* ScMgLa2 in Pmm2: r2SCAN+SOC unit cell volume (Z = 1) 119.8 Å³
* LiCuB$_{2}$Se$_{4}$ in I$\bar{4}$, #82: HSE06 unit cell volume 275.4 Å³, number of formula units Z 2, volume per atom 17.21 Å³
* CeNbC2 in Pnma: r²SCAN unit cell volume (16 atoms) 230.6 Å³, volume per atom 14.41 Å³
* infinite-layer CaFeO$_{2}$ in P4/mmm, #123: r²SCAN unit cell volume 47.67 Å³, number of atoms in the cell 4
* RbMgMoCl$_{6}$ in P312, #149: r2SCAN+U+rVV10 unit cell volume (Z = 1) 259.8 Å³, volume per atom 28.87 Å³
* Mg$_{5}$Co$_{9}$As$_{7}$ in P$\bar{6}$, #174: PET-OMat-S (machine-learned potential) unit cell volume 297.0 Å³, number of atoms in the cell 21
* CsNaWCl$_{6}$ in P312, #149: GGA-PBEsol unit cell volume 298.5 Å³, number of atoms in the cell 9
* Ag5AuSn2 in Amm2: r²SCAN unit cell volume 308.9 Å³, number of atoms in the cell 16
* La$_{2}$AgAl in Fm$\bar{3}$m, #225: GGA-PBE unit cell volume 452.8 Å³, number of atoms in the cell 16, volume per atom 28.30 Å³
* V$_{2}$NS in P6$_{3}$/mmc, #194: r²SCAN unit cell volume 93.60 Å³, number of atoms in the cell 8, volume per atom 11.70 Å³
* Zn$_{2}$Ge$_{3}$O$_{8}$ in C2/m, #12: HSE06 unit cell volume (Z = 2) 269.8 Å³
* Hf$_{2}$TiN$_{4}$ in Pnma, #62: r²SCAN unit cell volume 299.3 Å³, number of atoms in the cell 28, volume per atom 10.69 Å³
* Y$_{2}$NiGa$_{8}$ in P4/mmm, #123: GGA-PBE unit cell volume 202.2 Å³, number of formula units Z 1
* LaIn$_{2}$Ga$_{2}$ in I4/mmm, #139: r²SCAN unit cell volume 237.1 Å³, number of formula units Z 2, volume per atom 23.71 Å³
* SrCr2O4 in Pmmn: r2SCAN+U unit cell volume 351.7 Å³, number of formula units Z 4
* ScHf3O2S2 in P3m1: HSE12s unit cell volume (8 atoms) 112.1 Å³
* Ag$_{5}$Cu$_{3}$ in P4/mmm, #123: PET-OMAD-S (machine-learned potential) unit cell volume 117.3 Å³, number of atoms in the cell 8
* SrMgGa$_{4}$ in P6/mmm, #191: PET-MAD-S 1.6 (machine-learned potential) unit cell volume (Z = 1) 128.8 Å³
* Ba$_{2}$OS in Pnma, #62: r2SCAN+rVV10 unit cell volume (Z = 4) 475.7 Å³
* fergusonite ytterbium orthoniobate: r²SCAN unit cell volume (24 atoms) 285.6 Å³
* Sr$_{2}$NiGa$_{5}$Si in P6$_{3}$/mmc, #194: r²SCAN unit cell volume 385.6 Å³, number of atoms in the cell 18
* Sc$_{3}$AlN$_{4}$ in P$\bar{4}$3m, #215: PET-OMat-S (machine-learned potential) unit cell volume 108.8 Å³, number of formula units Z 1
* WP (tungsten monophosphide) in P$\bar{6}$m2, #187: PET-OMAD-S (machine-learned potential) unit cell volume 28.49 Å³, number of formula units Z 1
* Fe2TiO5 in C2: r2SCAN+U unit cell volume (64 atoms) 673.3 Å³, volume per atom 10.52 Å³